## trigonal CaCeUO6 [P3m1, trigonal]
r²SCAN+U results
magnetic moment: 0.00 Bohr magnetons per atom

## hcp Ru [P63/mmc], at 3 GPa
DFT-PBEsol results
Debye temperature from elastic constants: 582.5 K
expt.: Ru (hexagonal, P63/mmc) at ambient pressure: Debye temperature = 600 K (approximate)

## orthorhombic LuGa2 [Imma, orthorhombic], (103) slab
RPBE results
RPBE activation energy for NH3 dissociation from the gas phase: 0.21 eV
RPBE activation energy for NH3* dissociation: 1.04 eV
DFT-RPBE transition state energy for dissociative chemisorption of NH3: 0.21 eV
DFT-RPBE adsorption energy E_ad of molecularly adsorbed NH3: -0.82 eV
RPBE energy of NH3 fragments coadsorbed on neighboring sites: -0.92 eV

## tetragonal MgHg2S3 [I-4m2, tetragonal]
DFT-PBEsol results
cell volume per atom: 24.4 Å³ per atom